r²SCAN+rVV10, against HSE06's band edges gives a nitrogen dopant on an oxygen site (N_O) in β-lead monoxide [Pbcm] a peak emission energy E_em of the defect of 1.41 eV and a classical carrier capture barrier ΔE_b of 1.16 eV.